Q: What does DFT-PBE give for SnPtCuAu in F-43m?
A: The cell volume V is 271.0 Å³ and the number of atoms in the cell is 16.

Q: What does DFT-r2SCAN give for Ba5Nb2O10 in P1?
A: The cell volume V is 341.7 Å³, the number of atoms in the cell is 17 and the volume per atom is 20.10 Å³.

Task: estimate the r2SCAN+rVV10 result for Mg25Cs2H52 in C2/m.
Answer: cell volume V (Z = 2) 1732 Å³

Task: estimate the DFT-PBE result for YSb2O4Cl in P2_1/c.
Answer: cell volume V (16 atoms) 272.3 Å³ and volume per atom 17.02 Å³

Task: estimate the SevenNet-0 (machine-learned potential) result for Ni in Fm-3m.
Answer: cell volume V (4 atoms) 43.04 Å³

Task: estimate the DFT-PBEsol result for Sr2MgBi2 in Cmc21.
Answer: cell volume V 692.5 Å³ and number of formula units Z 4

Q: What does DFT-PBEsol give for tetragonal Mn2Sb in P4/nmm (remark: not the ground state)?
A: The cell volume V is 92.98 Å³ and the number of atoms in the cell is 6.

Task: estimate the DFT-HSE06 result for HgSi2O4 in P-3m1.
Answer: cell volume V (Z = 4) 583.8 Å³

Q: What does r2SCAN0 give for Hf15BiAcSr15O48 in P1?
A: The cell volume V is 1098 Å³ and the number of atoms in the cell is 80.

Q: What does PBE+D3 give for Sn7Ru3 in Im-3m?
A: The cell volume V is 822.4 Å³ and the number of formula units Z is 4.

Q: What does DFT-r2SCAN give for MoNb7Ti4 in I4/mmm?
A: The cell volume V (24 atoms) is 417.6 Å³ and the volume per atom is 17.40 Å³.

Q: What does PET-OMat-S (machine-learned potential) give for Cu2Ru3Si5 in R-3m?
A: The cell volume V (hexagonal axes, Z = 3) is 383.0 Å³.

Task: estimate the DFT-PBE result for Ga4PAsSb2 in P3m1.
Answer: cell volume V (8 atoms) 209.5 Å³

Task: estimate the DFT-r2SCAN result for CuMgSr6 in Amm2.
Answer: cell volume V (Z = 2) 736.3 Å³

Task: estimate the DFT-PBEsol result for Pt7Mn in I4/mmm.
Answer: cell volume V 236.1 Å³ and number of formula units Z 2

Task: estimate the DFT-r2SCAN result for Ta4Li2O11 in R-3c.
Answer: cell volume V (hexagonal axes, Z = 6) 1225 Å³ and volume per atom 12.01 Å³

Q: What does DFT (LDA) give for Cr3Ru3P2 in Pm?
A: The cell volume V (8 atoms) is 97.74 Å³ and the volume per atom is 12.22 Å³.

Q: What does DFT-r2SCAN give for Lu12Re3Ru4 in P-6?
A: The cell volume V is 412.5 Å³, the number of formula units Z is 1 and the volume per atom is 21.71 Å³.

Q: What does DFT-PBEsol give for Au2PbSiSe4 in I222 (remark: doubtful: it relaxed to a cell whose proportions differ from the given one's by over 8%)?
A: The cell volume V (16 atoms) is 404.8 Å³.

Q: What does r2SCAN+rVV10 give for AuPdRbCl4 in P2_1/m?
A: The cell volume V is 400.5 Å³, the number of atoms in the cell is 14 and the volume per atom is 28.61 Å³.

Q: What does r2SCAN+U give for nickel perrhenate in P-3m1?
A: The cell volume V (11 atoms) is 175.7 Å³.

Q: What does rSCAN give for CuSrGe3 in I4mm?
A: The cell volume V is 199.5 Å³, the number of atoms in the cell is 10 and the volume per atom is 19.95 Å³.

Task: estimate the DFT-PBEsol result for Hg2SSe in Pmn21.
Answer: cell volume V 217.8 Å³ and number of formula units Z 2

Task: estimate the SevenNet-0 (machine-learned potential) result for VPd2Zn in Cmmm.
Answer: cell volume V 117.9 Å³ and number of formula units Z 2

Q: What does PET-OMat-S (machine-learned potential) give for AlGaInSb3 in P6_3mc?
A: The cell volume V (12 atoms) is 387.0 Å³ and the volume per atom is 32.25 Å³.

Task: estimate the DFT-r2SCAN result for VTiLi2O4 in P-1.
Answer: cell volume V 138.1 Å³ and number of formula units Z 2

Q: What does r2SCAN+rVV10 give for Cu2SrGeS4 in P3_221?
A: The cell volume V (Z = 3) is 489.1 Å³.

Task: estimate the r2SCAN+D3(BJ) result for AlZnMg6 in Pm-3.
Answer: cell volume V (Z = 1) 159.1 Å³

Task: estimate the DFT-PBEsol result for Ni2RhFe7 in P3m1 (remark: doubtful).
Answer: cell volume V (Z = 1) 106.2 Å³

Task: estimate the DFT-PBEsol result for Cs2In2Br3F3 in R3m.
Answer: cell volume V (hexagonal axes, Z = 3) 842.6 Å³ and volume per atom 28.09 Å³

Q: What does revPBE give for ordered GaSb0.25As0.75 in P3m1?
A: The cell volume V (8 atoms) is 207.9 Å³.

Q: What does PET-OMat-S (machine-learned potential) give for dolomite-type CaB2SnO6?
A: The cell volume V (hexagonal axes) is 342.4 Å³, the number of atoms in the cell is 30 and the volume per atom is 11.41 Å³.